Computed values

1. orthorhombic Yb<sub>2</sub>Ni<sub>3</sub>B<sub>6</sub> in Cmmm: r2SCAN energy above the convex hull 15 meV atom⁻¹, cohesive energy E<sub>c</sub> 5.54 eV/atom, DOS(E<sub>F</sub>) 0.89 per eV per atom, Sommerfeld parameter γ from the bare DOS at E<sub>F</sub> 23.0 mJ/(mol K²), mass density 8.66 g/cc, E<sub>form</sub> (SOC) -0.547 eV/atom
2. monoclinic CaMgAu<sub>4</sub> in C2/m: r2SCAN energy above the convex hull 63 meV atom⁻¹, cohesive energy E<sub>c</sub> 3.48 eV/atom, DOS(E<sub>F</sub>) 0.32 per eV per atom, Sommerfeld parameter γ from the bare DOS at E<sub>F</sub> 4.50 mJ/(mol K²), mass density 11.97 g/cc, E<sub>form</sub> (SOC) -0.558 eV/atom
3. L12 TiCo<sub>3</sub> in Pm-3m: r2SCAN energy above the convex hull 44 meV atom⁻¹, cohesive energy E<sub>c</sub> 4.88 eV/atom, DOS(E<sub>F</sub>) 0.85 per eV per atom, Sommerfeld parameter γ from the bare DOS at E<sub>F</sub> 8.04 mJ/(mol K²), mass density 8.08 g/cc
4. BaPd5P3 in Cmcm: r2SCAN energy above the convex hull 3 meV atom⁻¹, cohesive energy E<sub>c</sub> 4.37 eV/atom, DOS(E<sub>F</sub>) 0.40 per eV per atom, Sommerfeld parameter γ from the bare DOS at E<sub>F</sub> 8.55 mJ/(mol K²), mass density 8.04 g/cc
5. Y2Cu2Te in P-6m2: r2SCAN energy above the convex hull 0.0 meV atom⁻¹, cohesive energy E<sub>c</sub> 4.44 eV/atom, DOS(E<sub>F</sub>) 0.62 per eV per atom, Sommerfeld parameter γ from the bare DOS at E<sub>F</sub> 7.30 mJ/(mol K²), mass density 6.20 g/cc, E<sub>form</sub> (SOC) -0.780 eV/atom
6. orthorhombic ZrW<sub>14</sub>Mo in Cmmm: r2SCAN energy above the convex hull 47 meV atom⁻¹, cohesive energy E<sub>c</sub> 7.66 eV/atom, DOS(E<sub>F</sub>) 0.38 per eV per atom, Sommerfeld parameter γ from the bare DOS at E<sub>F</sub> 14.2 mJ/(mol K²), mass density 17.74 g/cc, E<sub>form</sub> (SOC) 0.024 eV/atom
7. monoclinic La<sub>8</sub>RuRh<sub>2</sub>Pd in P2/m: r2SCAN energy above the convex hull 53 meV atom⁻¹, cohesive energy E<sub>c</sub> 4.88 eV/atom, DOS(E<sub>F</sub>) 0.91 per eV per atom, Sommerfeld parameter γ from the bare DOS at E<sub>F</sub> 25.9 mJ/(mol K²), mass density 6.34 g/cc
8. tetragonal SrTiRh in P4/nmm: r2SCAN energy above the convex hull 88 meV atom⁻¹, cohesive energy E<sub>c</sub> 4.43 eV/atom, DOS(E<sub>F</sub>) 0.99 per eV per atom, Sommerfeld parameter γ from the bare DOS at E<sub>F</sub> 6.99 mJ/(mol K²), mass density 5.00 g/cc
9. Hg·NH3 in Aem2: r²SCAN+rVV10 energy above the convex hull 45 meV atom⁻¹, cohesive energy E<sub>c</sub> 2.76 eV/atom, DOS(E<sub>F</sub>) 0.05 per eV per atom, Sommerfeld parameter γ from the bare DOS at E<sub>F</sub> 0.60 mJ/(mol K²), mass density 6.34 g/cc, E<sub>form</sub> (SOC) -0.238 eV/atom
10. Ta2FeRu5B2 in P4/mbm: r2SCAN energy above the convex hull 0.0 meV atom⁻¹, cohesive energy E<sub>c</sub> 6.93 eV/atom, DOS(E<sub>F</sub>) 0.33 per eV per atom, Sommerfeld parameter γ from the bare DOS at E<sub>F</sub> 7.8 mJ/(mol K²), mass density 12.39 g/cc, E<sub>form</sub> (SOC) -0.491 eV/atom
11. monoclinic ZnGa<sub>3</sub>Sn in P2<sub>1</sub>/m: r2SCAN energy above the convex hull 103 meV atom⁻¹, cohesive energy E<sub>c</sub> 2.55 eV/atom, DOS(E<sub>F</sub>) 0.33 per eV per atom, Sommerfeld parameter γ from the bare DOS at E<sub>F</sub> 3.95 mJ/(mol K²), mass density 6.55 g/cc, E<sub>form</sub> (SOC) 0.103 eV/atom
12. orthorhombic HoIrGe<sub>2</sub> in Immm: r2SCAN (remark: 4f levels left out) energy above the convex hull 0.0 meV atom⁻¹, DOS(E<sub>F</sub>) 0.28 per eV per atom, Sommerfeld parameter γ from the bare DOS at E<sub>F</sub> 2.64 mJ/(mol K²), mass density 11.15 g/cc, E<sub>form</sub> (SOC) -0.870 eV/atom
13. Y2RhIr3 in R-3m: r2SCAN energy above the convex hull 0.0 meV atom⁻¹, cohesive energy E<sub>c</sub> 6.70 eV/atom, DOS(E<sub>F</sub>) 0.52 per eV per atom, Sommerfeld parameter γ from the bare DOS at E<sub>F</sub> 7.32 mJ/(mol K²), mass density 13.35 g/cc, E<sub>form</sub> (SOC) -0.861 eV/atom
14. hexagonal YAu<sub>2</sub>Ga in P6<sub>3</sub>/mmc: r2SCAN energy above the convex hull 17 meV atom⁻¹, cohesive energy E<sub>c</sub> 4.20 eV/atom, DOS(E<sub>F</sub>) 0.47 per eV per atom, Sommerfeld parameter γ from the bare DOS at E<sub>F</sub> 4.44 mJ/(mol K²), mass density 11.38 g/cc, E<sub>form</sub> (SOC) -0.769 eV/atom
15. cubic Eu<sub>3</sub>Os<sub>4</sub>Ge<sub>13</sub> in Pm-3n: r2SCAN energy above the convex hull 68 meV atom⁻¹, cohesive energy E<sub>c</sub> 4.71 eV/atom, DOS(E<sub>F</sub>) 0.50 per eV per atom, Sommerfeld parameter γ from the bare DOS at E<sub>F</sub> 23.6 mJ/(mol K²), mass density 9.45 g/cc, E<sub>form</sub> (SOC) -0.240 eV/atom
16. rhombohedral Nb<sub>2</sub>Rh<sub>3</sub>In<sub>2</sub> in R-3m: r2SCAN energy above the convex hull 76 meV atom⁻¹, cohesive energy E<sub>c</sub> 5.25 eV/atom, DOS(E<sub>F</sub>) 0.32 per eV per atom, Sommerfeld parameter γ from the bare DOS at E<sub>F</sub> 5.32 mJ/(mol K²), mass density 9.52 g/cc
17. rhombohedral HfTiAs<sub>2</sub> in R3m: r2SCAN energy above the convex hull 66 meV atom⁻¹, cohesive energy E<sub>c</sub> 5.24 eV/atom, DOS(E<sub>F</sub>) 0.21 per eV per atom, Sommerfeld parameter γ from the bare DOS at E<sub>F</sub> 2.00 mJ/(mol K²), mass density 8.38 g/cc, E<sub>form</sub> (SOC) -1.040 eV/atom
18. monoclinic Sr<sub>2</sub>Au<sub>6</sub>ZnSn in C2/m: r2SCAN energy above the convex hull 87 meV atom⁻¹, cohesive energy E<sub>c</sub> 3.39 eV/atom, DOS(E<sub>F</sub>) 0.30 per eV per atom, Sommerfeld parameter γ from the bare DOS at E<sub>F</sub> 7.0 mJ/(mol K²), mass density 10.64 g/cc, E<sub>form</sub> (SOC) -0.500 eV/atom
19. monoclinic Ti<sub>6</sub>NiPd<sub>5</sub> in C2/m: r2SCAN energy above the convex hull 33 meV atom⁻¹, cohesive energy E<sub>c</sub> 4.94 eV/atom, DOS(E<sub>F</sub>) 0.81 per eV per atom, Sommerfeld parameter γ from the bare DOS at E<sub>F</sub> 22.8 mJ/(mol K²), mass density 8.06 g/cc
20. CrPd4Au in C2/m: r2SCAN energy above the convex hull 22 meV atom⁻¹, cohesive energy E<sub>c</sub> 4.01 eV/atom, DOS(E<sub>F</sub>) 0.95 per eV per atom, Sommerfeld parameter γ from the bare DOS at E<sub>F</sub> 13.44 mJ/(mol K²), mass density 12.24 g/cc, E<sub>form</sub> (SOC) -0.128 eV/atom
21. orthorhombic Mn<sub>2</sub>PdAu in Pmmm: r2SCAN energy above the convex hull 29 meV atom⁻¹, cohesive energy E<sub>c</sub> 3.91 eV/atom, DOS(E<sub>F</sub>) 0.33 per eV per atom, Sommerfeld parameter γ from the bare DOS at E<sub>F</sub> 3.12 mJ/(mol K²), mass density 10.94 g/cc, E<sub>form</sub> (SOC) -0.423 eV/atom
22. MnPd3Cu in C2/c: r2SCAN energy above the convex hull 31 meV atom⁻¹, cohesive energy E<sub>c</sub> 4.18 eV/atom, DOS(E<sub>F</sub>) 0.35 per eV per atom, Sommerfeld parameter γ from the bare DOS at E<sub>F</sub> 4.10 mJ/(mol K²), mass density 10.19 g/cc
23. hexagonal Zr<sub>2</sub>Ti<sub>3</sub>Ir in P6<sub>3</sub>/mmc: r2SCAN energy above the convex hull 13 meV atom⁻¹, cohesive energy E<sub>c</sub> 5.89 eV/atom, DOS(E<sub>F</sub>) 1.01 per eV per atom, Sommerfeld parameter γ from the bare DOS at E<sub>F</sub> 14.28 mJ/(mol K²), mass density 7.82 g/cc, E<sub>form</sub> (SOC) -0.465 eV/atom
24. YIrAl11 in C2/m: r2SCAN energy above the convex hull 75 meV atom⁻¹, cohesive energy E<sub>c</sub> 4.21 eV/atom, DOS(E<sub>F</sub>) 0.39 per eV per atom, Sommerfeld parameter γ from the bare DOS at E<sub>F</sub> 12.1 mJ/(mol K²), mass density 4.44 g/cc, E<sub>form</sub> (SOC) -0.303 eV/atom
25. cubic Cs<sub>2</sub>MoI<sub>6</sub> in Fm-3m: r²SCAN+U+rVV10 energy above the convex hull 48 meV atom⁻¹, DOS(E<sub>F</sub>) 1.16 per eV per atom, Sommerfeld parameter γ from the bare DOS at E<sub>F</sub> 24.57 mJ/(mol K²), mass density 4.99 g/cc, E<sub>form</sub> (SOC) -1.015 eV/atom
26. rhombohedral V<sub>3</sub>Fe<sub>2</sub>Ga<sub>2</sub> in R-3m: r2SCAN energy above the convex hull 66 meV atom⁻¹, cohesive energy E<sub>c</sub> 4.31 eV/atom, DOS(E<sub>F</sub>) 0.54 per eV per atom, Sommerfeld parameter γ from the bare DOS at E<sub>F</sub> 8.89 mJ/(mol K²), mass density 7.44 g/cc
27. Y3NiIr2In3 in P-62m: r2SCAN energy above the convex hull 0.0 meV atom⁻¹, cohesive energy E<sub>c</sub> 5.02 eV/atom, DOS(E<sub>F</sub>) 0.55 per eV per atom, Sommerfeld parameter γ from the bare DOS at E<sub>F</sub> 11.79 mJ/(mol K²), mass density 9.42 g/cc, E<sub>form</sub> (SOC) -0.735 eV/atom
28. Ti2Nb3Mo2 in C2/m: r2SCAN energy above the convex hull 52 meV atom⁻¹, cohesive energy E<sub>c</sub> 5.74 eV/atom, DOS(E<sub>F</sub>) 1.33 per eV per atom, Sommerfeld parameter γ from the bare DOS at E<sub>F</sub> 21.98 mJ/(mol K²), mass density 7.97 g/cc
29. monoclinic Y<sub>2</sub>Pd<sub>2</sub>Al<sub>3</sub> in C2/m: r2SCAN energy above the convex hull 40 meV atom⁻¹, cohesive energy E<sub>c</sub> 4.72 eV/atom, DOS(E<sub>F</sub>) 0.57 per eV per atom, Sommerfeld parameter γ from the bare DOS at E<sub>F</sub> 9.45 mJ/(mol K²), mass density 5.76 g/cc
30. tetragonal HfRh<sub>6</sub>Ga in P4/mmm: r2SCAN energy above the convex hull 31 meV atom⁻¹, cohesive energy E<sub>c</sub> 5.77 eV/atom, DOS(E<sub>F</sub>) 0.78 per eV per atom, Sommerfeld parameter γ from the bare DOS at E<sub>F</sub> 14.72 mJ/(mol K²), mass density 12.45 g/cc, E<sub>form</sub> (SOC) -0.541 eV/atom
31. Ba2Pd4InGe in P-3m1: r2SCAN energy above the convex hull 63 meV atom⁻¹, cohesive energy E<sub>c</sub> 4.01 eV/atom, DOS(E<sub>F</sub>) 0.51 per eV per atom, Sommerfeld parameter γ from the bare DOS at E<sub>F</sub> 9.68 mJ/(mol K²), mass density 7.42 g/cc
32. tetragonal InGa<sub>2</sub> in I4/mmm: r2SCAN energy above the convex hull 120 meV atom⁻¹, cohesive energy E<sub>c</sub> 2.57 eV/atom, DOS(E<sub>F</sub>) 0.38 per eV per atom, Sommerfeld parameter γ from the bare DOS at E<sub>F</sub> 2.73 mJ/(mol K²), mass density 6.78 g/cc